Compound & Space group & Case & Functional & Remark & Result \\
\hline
GdHSe & P6̄m2, #187 & - & r2SCAN meta-GGA & - & mean electron mass 0.44 electron masses \\
RbKBi₂S₄ & C2, #5 & - & r²SCAN+rVV10 & - & volume 30.6 Å³ per atom \\
CsNa₂Be₆(BO₃)₅ & C2, #5 & at T = 300 K & r2SCAN meta-GGA & - & lattice thermal conductivity within one 100 nm grain (a) 1.4 W/(m K); lattice thermal conductivity within one 100 nm grain (c) 1.7 W/(m K) \\
Ba2Sr2SnTe5 & C2 & interstitial H & the study of a defect (r²SCAN, against HSE06's band edges) & - & defect's formation energy in mid-gap, under the growth that favours it 1.53 eV \\
HfPt2S6 & R-3 & - & rev-vdW-DF2 & without LO-TO splitting & top optical phonon 333 cm⁻¹ \\
Cs4Na2AsP & P-6m2 & - & r2SCAN meta-GGA & - & volume 39.9 Å³ per atom \\
Y₂Co₃Al & R3̄m, #166 & - & r2SCAN meta-GGA & - & Curie temperature 849 K; mean field temperature 1260 K; Curie Weiss temperature 1260 K; magnon bandwidth 756 meV \\
MoAlB MAB phase & - & - & r2SCAN meta-GGA & - & wavelength (dip in reflectance) 740 nm; reflectance (dip in reflectance) 40 % \\
Rb₄HfO₄ & P1̄, #2 & - & r2SCAN meta-GGA & - & theoretical least direct gap with spin-orbit coupling 3.28 eV \\
Tl₂Mn₃F₈ & C2/m, #12 & - & r²SCAN+U & - & net moment 1.15 μB per atom \\
Sn/AlAs(001) & - & - & r2SCAN meta-GGA & - & interface energy 0.532 J/m² \\
BaMg₉Ga₂ & I4₁/amd, #141 & - & r2SCAN meta-GGA & - & resistivity times mean free path along worst axis 30.7 ×10⁻¹⁶ Ω m² \\
Fe₃Al₄ & C2/m, #12 & - & r2SCAN meta-GGA & - & volume 13.5 Å³ per atom \\
MgBr2·H2O & Pnma & - & r²SCAN+rVV10 & - & mean Bader basin volume (Mg) 5.6 Å³; mean Bader basin volume (O) 18.9 Å³; mean Bader basin volume (H) 2.2 Å³; mean Bader basin volume (Br) 37.2 Å³ \\
AlGaS₅ & I4̄, #82 & - & DFT (PBEsol) & - & bulk modulus 30 GPa \\
BiAsTe₃ & Cm, #8 & - & mBEEF & - & mean electron mass 0.18 electron masses \\
ZnGeAs₂ & P4̄m2, #115 & - & r2SCAN meta-GGA & - & vibrational free energy (50 K) 32 meV/atom; vibrational free energy (100 K) 28 meV/atom; vibrational free energy (200 K) 10 meV/atom; vibrational free energy (298 K) -20 meV/atom; vibrational free energy (600 K) -152 meV/atom; vibrational free energy (1000 K) -388 meV/atom \\
Y3MgAgAu2Ga2 & Amm2 & (010) surface, ending in Ga over Au & r2SCAN meta-GGA & - & work function 4.43 eV \\
InGaS₃ & P6₁, #169 & uniaxial ε_[0001] = -4.5%, ε⊥ = 0 & PET-OMat-S (machine-learned potential) & - & energy relative to the unstrained cell 8.593 meV/atom; uniaxial stress, positive in tension -2.610 GPa \\
Na₂HgF₆ & Pnnm, #58 & - & r2SCAN meta-GGA & - & bulk modulus 18 GPa \\
Fdd2 Ba₃P₄(010) covered by Fm3̄m Mg₂Ge(111) & - & - & r²SCAN+rVV10 & - & work of separation 0.657 J/m²; shortest distance across 2.50 Å; interface dipole 0.641 eV \\
La₂GeB₂O₈ & Pbcn, #60 & - & HSE06 hybrid DFT & - & theoretical band gap 6.47 eV \\
KCaAlF₆ & Imma, #74 & - & r²SCAN + SOC & - & valence spin splitting 0.00 meV; valence spin splitting coefficient α 0.00 eV Å; conduction spin splitting 0.00 meV; conduction spin splitting coefficient α 0.00 eV Å \\
SrCa₄Zn₅ & P4/mmm, #123 & - & r2SCAN meta-GGA & - & bulk modulus 35 GPa \\
YTiF₆ & Fm3̄m, #225 & biaxial ε∥ = +0.5%, (110) plane & r2SCAN meta-GGA & doubtful: the run may have ended in a false, metastable or unconverged electronic or spin state & density of states within about 0.2 eV of the Fermi level 0.935 states/eV per atom; spin polarisation near the Fermi level 100 %; energy relative to the unstrained cell 0.256 meV/atom; mean in-plane stress, positive in tension 0.731 GPa \\
rocksalt PrN & - & - & r²SCAN + SOC & The undoped crystal's own electrons and holes change the coefficient by 10 μV/K or more up to 10¹⁹ per cm³ at 300 K, up to 10²⁰ at 600 K and up to 10²⁰ at 900 K, and the second set's often at heavier doping and lower temperature too. Those values, of which some even have their sign reversed, hang on the gap, and on giving electrons and holes the same relaxation time. r2SCAN usually makes a gap too narrow. In the DFT code and without spin-orbit coupling, HSE06 gives these bands a gap of 0.54 eV & undoped carriers of each sign (300 K) 2.8e+18 per cm³; undoped carriers of each sign (600 K) 2e+19 per cm³; undoped carriers of each sign (900 K) 5.8e+19 per cm³ \\
Ba₂Mg₆Si₂Ge & Cm, #8 & - & DFT-LDA & - & density of states within about 0.4 eV of the Fermi level 0.387 states/eV per atom \\
RhAlCu₂ & Pmm2, #25 & - & r²SCAN+SOC & - & density of states within about 0.2 eV of the Fermi level 0.393 states/eV per atom \\
Ba₃Mg₇In₄ & C2/m, #12 & - & r2SCAN meta-GGA & - & plasma frequency 2.86 eV; rms Fermi velocity 4.18 ×10⁵ m/s; resistivity times mean free path 26.8 ×10⁻¹⁶ Ω m²; lowest plasma frequency 2.44 eV; highest plasma frequency 3.38 eV; resistivity times mean free path along best axis 19.0 ×10⁻¹⁶ Ω m² \\
rocksalt ScN & Fm3̄m, #225 & V_N, defect formation energy minimized over growth conditions & r²SCAN with HSE06 band edges & further charges may be stable; Its formation energy is below zero at every Fermi level, so either the crystal takes up this defect in bulk, or a competing phase that would limit it isn't listed & formation energy with Fermi level in mid gap -1.40 eV \\
Cu₃InS₄ & Pmn2₁, #31 & - & r2SCAN meta-GGA & - & colour CIELAB (L*) 36; colour CIELAB (a*) -9; colour CIELAB (b*) -16; colour CIELAB (C*) 18 \\
Ba₈Rh₃Ag & R3̄m, #166 & - & r²SCAN+rVV10 & - & field gradient Vzz (Rh) -3.83 ×10²¹ V/m²; field gradient's asymmetry (Rh) 0.59; field gradient Vzz (Ag) -5.38 ×10²¹ V/m²; field gradient's asymmetry (Ag) 0.00 \\